First-principles data

G₀W₀@r2SCAN run on Ni2Sn3O8 (R-3m), start: r²SCAN finished: Eg (G0W0/r2SCAN) = 3.83 eV, smallest same-spin direct gap from G0W0 on top of r²SCAN = 3.87 eV, spin splitting of the conduction band edge (r2SCAN+G0W0) = 0.00 eV, VBM spin splitting from G0W0 with an r2SCAN starting point = 0.00 eV
G₀W₀@r2SCAN run on T′-phase La2CuO4, start: r²SCAN finished: Eg (G0W0/r2SCAN) = 1.67 eV, smallest same-spin direct gap from G0W0 on top of r²SCAN = 2.14 eV, spin splitting of the conduction band edge (r2SCAN+G0W0) = 0.00 eV, VBM spin splitting from G0W0 with an r2SCAN starting point = 0.00 eV